Sc2CS [R3m, #160] / PBEsol / conventional cell volume (hexagonal axes): 233.1 Å³ / number of formula units Z: 3 / volume per atom: 19.42 Å³
Nb4SiCN2 [C2/m, #12] / LDA / volume of the unit cell (16 atoms): 207.8 Å³ / volume per atom: 12.99 Å³
Ge2Si3 [R-3m, #166] / MACE-MPA-0 (machine-learned potential) / volume of the unit cell (hexagonal axes): 643.3 Å³ / number of formula units Z: 6
Ga2ScBaO6 [R-3, #148] / r2SCAN / cell volume (hexagonal axes, 30 atoms): 450.9 Å³
K4CuIn5Se10 [Cc] / r2SCAN+rVV10 / cell volume: 2249 Å³ / number of atoms in the cell: 80
Pd4Ag3Au [I4/mmm] / r2SCAN / volume of the unit cell (16 atoms): 256.6 Å³
Ga2ZnPdLa [F222, #22] / PET-OMat-S (machine-learned potential) / unit cell volume (Z = 4): 401.5 Å³
ReO2 [Pbcn] / r2SCAN+rVV10 / unit cell volume (Z = 4): 124.1 Å³
In2GeTe4 [I4] / r2SCAN+rVV10 / volume of the unit cell (14 atoms): 466.9 Å³
Lu2Hf2O7 [C2/m] / HSE06 / conventional cell volume (Z = 4): 541.6 Å³
NbNaO3 [R3m, #160] / PBE / volume of the unit cell (hexagonal axes): 191.6 Å³ / number of atoms in the cell: 15
Zn5PtY6 [Cmmm, #65] / r2SCAN / cell volume (24 atoms): 534.7 Å³ / volume per atom: 22.28 Å³